DFT results

Formula  Symmetry  Method  B (HSE06) [GPa]  HSE06 shear modulus G [GPa]  Young's modulus calculated with HSE06 [GPa]
tetragonal AgLiPo₂Rb₂  P-4m2, tetragonal  HSE06 hybrid DFT  18  10  25
rhombohedral ordered Sr₀.₅Ca₀.₅S  R-3m, rhombohedral  HSE06 hybrid DFT  55  37  92
CsTlPo2  I4/mcm  HSE06 hybrid DFT  12  6  15
double perovskite Ba₂INaO₆  -  HSE06 hybrid DFT  84  51  126